Simulation summary

compound; symmetry; case; functional; work function [eV]
N1 Zr2(001) slab; P4_2/mnm; top layer N1 Zr2, then N1 Zr2; r2SCAN; 3.1